Simulation summary

GGA-PBEsol predicts that tetragonal HfSiS (No. 129) has a density of 8.16 g/cm³ and a states at Fermi level of 0.14 per eV per atom.
r²SCAN+U predicts that Fr2CoO3 (C2/m) has a density of 6.50 g/cm³ and an energy above competing phases of 20 meV/atom.
r²SCAN predicts that rhombohedral intermetallic Li<sub>8</sub>La<sub>2</sub>Mg<sub>9</sub> (No. 166) has a density of 2.03 g/cm³, an energy above competing phases of 45 meV/atom, a cohesive energy of 1.92 eV/atom and a states at Fermi level of 0.52 per eV per atom.
BEEF-vdW predicts that tetragonal Eu<sub>2</sub>TeF<sub>2</sub> (No. 139) has a density of 6.63 g/cm³.
GGA-PBE predicts that RuP3 (Im-3) has a density of 4.92 g/cm³, an energy above competing phases of 145 meV/atom, a cohesive energy of 4.70 eV/atom and a states at Fermi level of 0.74 per eV per atom.
r²SCAN+D4 predicts that monoclinic ZrTe<sub>2</sub>Br<sub>5</sub> (No. 12) has a density of 4.42 g/cm³ and an energy above competing phases of 1 meV/atom.
r²SCAN predicts that hexagonal barium nonahydridorhenate (No. 194) has a density of 4.88 g/cm³, an energy above competing phases of -118 meV/atom and a cohesive energy of 3.13 eV/atom. As measured, it has a density of 4.86 g/cm³.
r²SCAN gives orthorhombic tungsten trioxide (No. 38) a density of 6.89 g/cm³, an energy above competing phases of 12 meV/atom and a cohesive energy of 6.40 eV/atom. Measurements on WO3 (P21/c) find a density of 7.16 g/cm³ (crystalline, approximate) and a cohesive energy of 2439.8 kJ/mol (atomisation enthalpy at 298 K).
r²SCAN gives cubic potassium vanadium selenide K<sub>3</sub>VSe<sub>4</sub> (No. 217) a density of 3.21 g/cm³ and a cohesive energy of 3.39 eV/atom.
GGA-PBE predicts that hexagonal cesium chloride (No. 194) has a density of 2.58 g/cm³, an energy above competing phases of 37 meV/atom and a cohesive energy of 3.05 eV/atom. Experiment gives CsCl (CsCl type, Pm-3m) a density of 3.99 g/cm³ (293 K, X-ray density). Experiment gives CsCl (Pm-3m) a cohesive energy of 3.27 eV per atom.
r²SCAN+rVV10 gives NbI (P63/m) a density of 5.81 g/cm³, a cohesive energy of 4.52 eV/atom and a states at Fermi level of 0.237 per eV per atom.
r²SCAN predicts that triclinic calcium palladium titanium oxide CaPd<sub>4</sub>Ti<sub>2</sub>O<sub>13</sub> (No. 2) has a density of 5.23 g/cm³ and a cohesive energy of 4.70 eV/atom.
r²SCAN gives hexagonal intermetallic Hf<sub>3</sub>RhIr<sub>2</sub>Al<sub>3</sub> (No. 189) a density of 12.05 g/cm³, a cohesive energy of 6.49 eV/atom and a states at Fermi level of 0.447 per eV per atom.
rev-vdW-DF2 predicts that BN (P-6m2) has a density of 2.312 g/cm³, a mean distance to the nearest neighbour of 1.450 Å, a lattice constant a of 2.512 Å and a shortest distance from B to another atom of 1.450 Å. Experiment gives it a = 2.504, c = 6.661 Å (α, hexagonal). Experiment gives BN (cubic, F-43m) a density of 3.5 g/cm³ (298 K).
r²SCAN gives orthorhombic TaO<sub>2</sub>I (No. 63) a density of 7.15 g/cm³ and a cohesive energy of 6.07 eV/atom.
r²SCAN predicts that tetragonal calcium manganese carbide CaMnC (No. 129) has a density of 3.62 g/cm³, a cohesive energy of 4.41 eV/atom and a states at Fermi level of 0.239 per eV per atom.
r²SCAN+rVV10 predicts that tetragonal sodium peroxide (No. 136) has a density of 2.07 g/cm³, an energy above competing phases of 91 meV/atom and a cohesive energy of 3.13 eV/atom. As measured, Na2O2 (hexagonal, P-62m) has a density of 2.6 g/cm³.
r²SCAN predicts that kesterite-type CZTS has a density of 4.60 g/cm³, an energy above competing phases of 1 meV/atom and a cohesive energy of 3.62 eV/atom. When it is measured, the density is 4.49 g/cm³ (tetragonal, directly measured density).
r²SCAN gives orthorhombic indium uranium selenide InU<sub>2</sub>Se<sub>6</sub> (No. 71) a density of 7.16 g/cm³, a cohesive energy of 4.30 eV/atom and a states at Fermi level of 0.13 per eV per atom.
GGA-PBE gives rhombohedral intermetallic CsPrBi<sub>2</sub> (No. 166) a density of 6.45 g/cm³, an energy above competing phases of 278 meV/atom and a states at Fermi level of 0.90 per eV per atom.
r²SCAN predicts that triclinic CsNaAs<sub>2</sub>O<sub>6</sub> (No. 1) has a density of 3.55 g/cm³, an energy above competing phases of 35 meV/atom and a cohesive energy of 4.07 eV/atom.
rev-vdW-DF2 gives CaSbI2 (P-3m1) a density of 4.48 g/cm³ and an energy above competing phases of 47 meV/atom.
r²SCAN gives rhombohedral BaSbO<sub>3</sub>Br (No. 148) a density of 4.97 g/cm³, an energy above competing phases of 11 meV/atom and a cohesive energy of 4.59 eV/atom.
r²SCAN+rVV10 predicts that cubic palladium thorium selenide Pd<sub>3</sub>ThSe<sub>4</sub> (No. 223) has a density of 8.36 g/cm³, an energy above competing phases of 33 meV/atom, a cohesive energy of 4.75 eV/atom and a states at Fermi level of 0.33 per eV per atom.
r²SCAN gives GdIr2Be2 (I4/mmm) a density of 12.30 g/cm³, an energy above competing phases of 43 meV/atom, a cohesive energy of 5.76 eV/atom and a states at Fermi level of 0.33 per eV per atom.
r²SCAN+rVV10 gives RbNb3O2N4 (Immm) a density of 4.95 g/cm³, an energy above competing phases of 37 meV/atom and a cohesive energy of 6.23 eV/atom.
r²SCAN gives Li8GdAg (P4/mmm) a density of 2.50 g/cm³, an energy above competing phases of 32 meV/atom, a cohesive energy of 1.97 eV/atom and a states at Fermi level of 0.51 per eV per atom.
r²SCAN predicts that trigonal intermetallic Tb<sub>2</sub>CdTl<sub>3</sub> (No. 156) has a density of 11.05 g/cm³, an energy above competing phases of 59 meV/atom and a states at Fermi level of 0.46 per eV per atom.
r²SCAN predicts that hexagonal cesium zinc antimonide CsZnSb (No. 194) has a density of 4.85 g/cm³ and a cohesive energy of 2.08 eV/atom.
GGA-PBE gives hexagonal zirconium aluminum carbide Zr<sub>2</sub>Al<sub>3</sub>C<sub>4</sub> (No. 194) a density of 4.75 g/cm³, an energy above competing phases of -9 meV/atom, a cohesive energy of 6.49 eV/atom and a states at Fermi level of 0.11 per eV per atom. When Zr2Al3C4 (P63mc) is measured, the density is 4.73 g/cm³ (ceramic).
r²SCAN predicts that tetragonal scandium rhodium germanide ScRh<sub>2</sub>Ge<sub>2</sub> (No. 139) has a density of 7.94 g/cm³, an energy above competing phases of 84 meV/atom, a cohesive energy of 5.34 eV/atom and a states at Fermi level of 0.48 per eV per atom.
r²SCAN gives Ho2VO4(PO4) (I-4m2) a density of 6.00 g/cm³ and an energy above competing phases of 7 meV/atom.